Crystal  Symmetry  Method  Average QTAIM charge of W [e]  Average QTAIM charge of Rh [e]  Average QTAIM charge of Ir [e]
Ir4RhW  Cmmm  DFT (r2SCAN)  1.35  -0.15  -0.30